DFT (r2SCAN) predicts that Ti3S (space group Cmcm, No. 63) has a cell volume of 240.0 Å³, a number of formula units Z of 4 and a volume per atom of 15.00 Å³. DFT-PBEsol gives ZrTaC2 (space group R-3m) a volume of the conventional unit cell (hexagonal axes, Z = 3) of 141.2 Å³. DFT (r2SCAN) predicts that LaAu3Zn5 (space group Pnma) has a cell volume of 1271 Å³ and a number of atoms in the cell of 72. MACE-MPA-0 (machine-learned potential) gives Ag2CdGeS2Te2 (space group C2, No. 5) a unit cell volume (Z = 2) of 452.3 Å³. PET-OMat-S+D3(BJ) (machine-learned potential) predicts that GaAlAsSb (space group R3m, No. 160) has a unit cell volume (hexagonal axes) of 308.5 Å³ and a number of formula units Z of 3. r2SCAN+rVV10 gives Cd3Si2Se6 (space group P-31c, No. 163) a volume of the unit cell (Z = 2) of 532.4 Å³. DFT-PBE predicts that TmBr3 (space group R-3) has a volume of the unit cell (hexagonal axes, 24 atoms) of 965.0 Å³. hybrid DFT (HSE06) gives ordered Zr2Sn0.25Ge0.75 (space group I4mm, No. 107) a volume of the conventional unit cell of 497.7 Å³ and a number of atoms in the cell of 24. DFT-PBEsol predicts that tetragonal MoSi2 has a unit cell volume of 79.88 Å³, a number of formula units Z of 2 and a volume per atom of 13.31 Å³. hybrid DFT (HSE06) gives RbCdBiBrCl5 (space group P1, No. 1) a cell volume V (Z = 1) of 316.0 Å³. PET-OMAD-S (machine-learned potential) gives Pb4SeSTe2 (space group P4/mmm) a cell volume V of 244.4 Å³ and a number of formula units Z of 1. r2SCAN+rVV10 predicts that Sr2SnI6 (space group P-3m1) has a unit cell volume of 785.7 Å³ and a number of atoms in the cell of 18.